First-principles data

compound	space group	system	method	remark	result
GaN	-	(Si_{Ga} + C_{Ga}) complex	r²SCAN	at or just beyond a band edge in HSE06	(+1/0) charge transition level above the VBM 2.73 eV
4H-SiC	-	(Si_{C} + Ga_{Si}) complex	HSE06	Ga_Si–Si_C can rearrange into a lower defect	(0/-1) charge transition level above the VBM 1.42 eV; (0/-1) charge transition level below the CBM 1.72 eV
HfS2	R-3m	Al on Hf's site	r2SCAN+rVV10 with HSE06 band edges	further charges may be stable	(0/-1) charge transition level above the VBM 0.25 eV; (0/-1) charge transition level below the CBM 1.57 eV
Zn₂AlO₂N	Cmc2₁	Si_{Al} center	r2SCAN with HSE06 band edges	-	(+1/0) charge transition level above the VBM 3.26 eV; (+1/0) charge transition level below the CBM 0.05 eV
wurtzite AlN	P63mc	Mg on Al's site next to Si on Al's site	r²SCAN	-	(+1/0) charge transition level above the VBM -0.14 eV
alpha-NaSbS₂	-	Mg_{Na} center	r2SCAN with HSE06 band edges	further charges may be stable	(+1/-1) charge transition level above the VBM 1.38 eV; (+1/-1) charge transition level below the CBM 0.20 eV
Ca₂MgAs₂	Cmc2₁	Hᵢ center	HSE06	-	(+1/-1) charge transition level above the VBM 0.93 eV; (+1/-1) charge transition level below the CBM 0.97 eV
perovskite YScO₃	-	Yᵢ center	r2SCAN with HSE06 band edges	-	(+3/+2) charge transition level above the VBM 4.20 eV; (+3/+2) charge transition level below the CBM 2.13 eV; (+2/+1) charge transition level above the VBM 4.56 eV; (+2/+1) charge transition level below the CBM 1.77 eV
MgSeO₄	Pnma	F_{O} center, on the 8d position, fractional coordinates 0.12, 0.05, 0.33	HSE06	-	(+1/-1) charge transition level above the VBM 2.84 eV; (+1/-1) charge transition level below the CBM 2.79 eV
a-O₆₆.₆₇Zr₃₃.₃₃	-	Alᵢ center, avg. over sites	r²SCAN	the same calculation in HSE06 failed its lab check; a learned potential made the glass	(+3/+2) charge transition level above the VBM 3.47 eV; (+2/+1) charge transition level above the VBM 3.25 eV; (+3/+1) charge transition level above the VBM 3.36 eV
Te	R-3	Te vacancy	r2SCAN+rVV10 with HSE06 band edges	-	(0/-2) charge transition level above the VBM 0.33 eV; (0/-2) charge transition level below the CBM 0.56 eV
a-O₆₂.₅Al₂₅Hf₁₂.₅	-	Si_{O} center, avg. over sites	HSE06	this method failed its lab check; a learned potential made the glass	(+2/+1) charge transition level above the VBM 4.21 eV; (+2/+1) charge transition level below the CBM 1.52 eV; (+1/0) charge transition level above the VBM 3.71 eV; (+1/0) charge transition level below the CBM 2.02 eV; (0/-1) charge transition level above the VBM 4.58 eV; (0/-1) charge transition level below the CBM 1.15 eV
amorphous Ga2O3	-	F on O's site, mean over sites	HSE06	this method failed its lab check; a learned potential made the glass; only 2 of 6 sites gave a value	(+1/0) charge transition level above the VBM 4.34 eV; (+1/0) charge transition level below the CBM -0.51 eV; (0/-1) charge transition level above the VBM 3.24 eV; (0/-1) charge transition level below the CBM 0.59 eV
CuAlTeS	Cc	Si_{Al} center	DD-RSH-CAM	-	(+1/0) charge transition level above the VBM 1.95 eV; (+1/0) charge transition level below the CBM 1.03 eV; (0/-1) charge transition level above the VBM 1.96 eV; (0/-1) charge transition level below the CBM 1.02 eV
α-SrSiO₃	-	Hᵢ center	r2SCAN with HSE06 band edges	-	(+1/-1) charge transition level above the VBM 4.26 eV; (+1/-1) charge transition level below the CBM 2.16 eV
Mg₂TaN₃	C2/m	Mgᵢ center	r2SCAN with HSE06 band edges	further charges may be stable	(+2/+1) charge transition level above the VBM 2.12 eV; (+2/+1) charge transition level below the CBM 0.01 eV; (+1/0) charge transition level above the VBM 2.13 eV; (+1/0) charge transition level below the CBM 0.00 eV
Lu₂ZrO₅	Cmcm	Va_{O} center, Wyckoff position 8f (0, 0.05, 0.62)	HSE06	-	(+2/+1) charge transition level above the VBM 3.19 eV; (+2/+1) charge transition level below the CBM 2.61 eV; (+1/0) charge transition level above the VBM 4.14 eV; (+1/0) charge transition level below the CBM 1.66 eV; (0/-1) charge transition level above the VBM 5.38 eV; (0/-1) charge transition level below the CBM 0.42 eV
α-quartz SiO₂	-	As_{O} center	r2SCAN with HSE06 band edges	further charges may be stable	(+3/+2) charge transition level above the VBM 1.06 eV; (+3/+2) charge transition level below the CBM 6.71 eV; (+2/+1) charge transition level above the VBM 2.19 eV; (+2/+1) charge transition level below the CBM 5.59 eV; (+1/0) charge transition level above the VBM 2.47 eV; (+1/0) charge transition level below the CBM 5.31 eV
sulvanite (Cu₃VS₄)	-	Hᵢ center	r2SCAN with HSE06 band edges	-	(+1/0) charge transition level above the VBM 0.90 eV; (+1/0) charge transition level below the CBM 1.14 eV; (0/-1) charge transition level above the VBM 1.98 eV; (0/-1) charge transition level below the CBM 0.05 eV
LiHo₃Ge₂O₈F₂	C2/c	Mg_{Li} center	HSE06	4f levels left out	(+1/-1) charge transition level above the VBM 5.03 eV; (+1/-1) charge transition level below the CBM 1.15 eV
Cd₂(SO₄)(OH)₂	C2/c	Hᵢ center	HSE06	-	(+1/-1) charge transition level above the VBM 3.85 eV; (+1/-1) charge transition level below the CBM 0.72 eV
2H-MoS₂	-	(Hᵢ + Va_{S}) complex	HSE06	-	(+1/0) charge transition level above the VBM 0.13 eV; (+1/0) charge transition level below the CBM 1.31 eV; (0/-1) charge transition level above the VBM 0.68 eV; (0/-1) charge transition level below the CBM 0.76 eV
HfO2	Pca21	Ta on Hf's site	HSE06	some electrons of Ta_Hf(-3) may be the host's own	(-1/-3) charge transition level above the VBM 5.33 eV; (-1/-3) charge transition level below the CBM 0.75 eV
cubic ZrOS	-	Sᵢ center	r2SCAN with HSE06 band edges	-	(+2/0) charge transition level above the VBM 0.71 eV; (+2/0) charge transition level below the CBM 2.83 eV; (0/-2) charge transition level above the VBM 2.90 eV; (0/-2) charge transition level below the CBM 0.64 eV
Cu₂HfTe₂S	C2/m	Mg_{Cu} center, 4i Wyckoff site with reduced coordinates (0.05, 0, 0.14)	r2SCAN with HSE06 band edges	-	(+1/0) charge transition level above the VBM 0.38 eV; (+1/0) charge transition level below the CBM 0.03 eV
Ga₂Te₃	Cc	Zn_{Ga} center, at (0, 0.09, 0), Wyckoff 4a	r2SCAN+rVV10 with HSE06 band edges	-	(0/-1) charge transition level above the VBM 0.03 eV; (0/-1) charge transition level below the CBM 1.32 eV
Ca₂LaNbO₆	Pc	La_{Ca} center, at (0, 0.19, 0), Wyckoff 2a	r2SCAN with HSE06 band edges	further charges may be stable	(+1/0) charge transition level above the VBM 4.22 eV; (+1/0) charge transition level below the CBM 0.88 eV
Nd(IO3)3	P21/c	Mg on Nd's site	r2SCAN with HSE06 band edges	further charges may be stable; 4f levels left out	(+2/+1) charge transition level above the VBM 1.02 eV; (+2/+1) charge transition level below the CBM 3.89 eV; (+1/-1) charge transition level above the VBM 1.19 eV; (+1/-1) charge transition level below the CBM 3.72 eV
CaMg(AsO₄)F	C2/c	Mn_{Mg} center	r2SCAN with HSE06 band edges	-	(+2/+1) charge transition level above the VBM 1.84 eV; (+2/+1) charge transition level below the CBM 4.47 eV; (+1/0) charge transition level above the VBM 3.10 eV; (+1/0) charge transition level below the CBM 3.21 eV
Zn4B6O13	I-43m	Si on B's site	DD-RSH-CAM	-	(+1/-1) charge transition level above the VBM 6.88 eV; (+1/-1) charge transition level below the CBM 0.71 eV
rhombohedral AlF₃	-	Be_{Al} center	DD-RSH-CAM	-	(+3/+2) charge transition level above the VBM 2.86 eV; (+3/+2) charge transition level below the CBM 12.78 eV
ZnV2O6	Pbcn	O vacancy, site 8d at 0.08 0.12 0.6	HSE06	further charges may be stable	(+2/+1) charge transition level above the VBM 2.15 eV; (+2/+1) charge transition level below the CBM 1.36 eV